{"compound": "LaRu2Ga5", "space_group": "Immm", "method": "r²SCAN", "ρ × λ (worst axis) [×10⁻¹⁶ Ω m²]": 27.4}
{"compound": "GaCaBaGeN", "space_group": "P2₁/m, no. 11", "method": "HSE", "calculated band gap [eV]": 0.29}